DFT results

[DFT (r2SCAN)] KBa₄B₃N₆ [Im-3m, cubic]: magnetic moment = 0.00 μB per formula unit
[DFT (r2SCAN)] YZr₃N₅ [Cm, monoclinic]: net magnetic moment = 0.00 μB/formula unit
[r2SCAN-L] Cs₄IrO₄ [C2/m, monoclinic] (remark: other calculations of this phase find no net moment): total magnetic moment = 3.00 μB per formula unit
[PBEsol+U] Pu₂O₂S [P-3m1, trigonal] (remark: other calculations of this phase find no net moment): total spin moment = 10.0 μB per formula unit
[DFT (r2SCAN)] EuRh3B2H2 [Cmmm]: magnetic moment per formula unit = 6.87 μB
[r2SCAN+U] Fe3V3O10 [P1]: net moment per formula unit = 0.00 μB
[DFT (r2SCAN)] Zr₃TaN₂ [R-3m, rhombohedral]: total magnetic moment = 0.00 μB per formula unit
[r2SCAN+rVV10] Mn₂IrIn [F-43m, cubic] (remark: not the ground state): total magnetic moment = 8.08 μB/formula unit
[HSEsol] pyrophanite (MnTiO₃) (remark: not the ground state): net moment per formula unit = 5.0 μB
[r2SCANh] Na₄Cu₃FeO₈ [R-3m, rhombohedral]: total spin moment per formula unit = 0.00 μB
[r2SCAN+rVV10] Cs₂Zn₁₃Al₂ [P321, trigonal]: magnetic moment = 0.00 μB per formula unit
[DFT-PBE] L21 Co₂VAl: total magnetic moment = 1.99 μB/formula unit